Compound  Symmetry  Theory  Result
NaSr₃SbO₆  R3̄c  r²SCAN  conduction-band effective mass parallel to the ab plane 0.43 m_e; electron effective mass me* along the c direction 0.40 m_e
NaDyP₂S₆  P1̄  r²SCAN  me* (6° from [011̄]) 0.68 m_e; effective mass of electrons at an angle of 17° to the normal of the (100) plane 1.5 m_e; me* (15° from [111]) 1.8 m_e
CrVO4  P2/c  r2SCAN+U  effective mass of electrons at an angle of 9° to the crystallographic c axis 1.1 m_e; effective electron mass in the b direction 1.9 m_e; effective mass of electrons at an angle of 9° to the normal of the (100) plane 2.5 m_e
Ba₃Lu₂O₅Te  P4/mmm  r²SCAN  conduction-band effective mass parallel to the ab plane 0.71 m_e; electron effective mass me* along the c direction 0.34 m_e
SnGe7Te8  R3m  r2SCAN+rVV10  conduction-band effective mass parallel to the ab plane 0.45 m_e; electron effective mass me* along the c direction 0.11 m_e
KBCl₄  P2₁/m  r2SCAN+rVV10  me* (2° from [101]) 0.61 m_e; effective electron mass in the b direction 0.64 m_e; me* along [101̄] 0.66 m_e
Sr₃Ag₂Fe₂O₅Se₂  I4/mmm  r²SCAN  conduction-band effective mass parallel to the ab plane 17 m_e
CsLiHfSe₃  P2₁/m  r2SCAN+rVV10  effective electron mass in the b direction 0.28 m_e; effective electron mass in the a direction 2.6 m_e